Simulation summary

When interstitial Br in ThNBr (P4/nmm) is calculated with hybrid DFT (HSE06), the transition level above valence band (+1/-1) is 0.56 eV and the transition level below conduction band (+1/-1) is 3.07 eV.

When hexagonal CsTi₃InBi₄ (#191) is calculated with r²SCAN+rVV10 (remark: the magnetic order is undecided), the net magnetic moment is 0.22 μB per atom.

We ran r²SCAN with HSE06 band edges on a native calcium interstitial (Caᵢ) in monoclinic CaGe₄O₉ (#5) (at the defect's most favorable μ limit) (remark: further charges may be stable) and found that its formation energy with Fermi level at valence band top (charge +2) is -6.50 eV.

When triclinic InGa₃O₆(010) (#2) (outermost layer O, subsurface InGaO₃) is calculated with DFT (r2SCAN), the tensile surface stress averaged over directions is 2.1 N/m.

We ran DFT (r2SCAN) on a random alloy of AuAl1.476Ga0.524 (Fm-3m) and found that its mixing energy is 3.1 meV/atom, its interaction parameter is 0.024 eV per shared site, its density is 8.32 g/cm³ and its volume above Vegard's law is -0.6 %.

When carbon at the oxygen position (C_O) in orthorhombic BaTi₂O₅ (#62) (4c position, (x, y, z) = (0.33, 0.25, 0.07)) is calculated with hybrid DFT (HSE06) (remark: further charges may be stable), the transition level above valence band (+4/+3) is 2.33 eV, the transition level below conduction band (+4/+3) is 2.21 eV, the transition level above valence band (+3/+2) is 2.57 eV, the transition level below conduction band (+3/+2) is 1.97 eV, the transition level above valence band (+2/-1) is 3.20 eV and the transition level below conduction band (+2/-1) is 1.33 eV.

We ran DFT (r2SCAN) on Cs2NaCuF6 (Fm-3m) and found that its elastic constant (C11) is 61.9 GPa, its elastic constant (C12) is 33.9 GPa and its elastic constant (C44) is 27.1 GPa.

When F on O's site in cerussite (PbCO3) (Pnma) (site 8d at 0.09 0.04 0.82, in the growth that favours it most) is calculated with r²SCAN with HSE06 band edges, the formation energy with Fermi level at valence band top (charge +1) is -1.20 eV, the formation energy with Fermi level at valence band top (charge 0) is 2.40 eV and the formation energy with Fermi level at valence band top (charge -1) is 5.14 eV.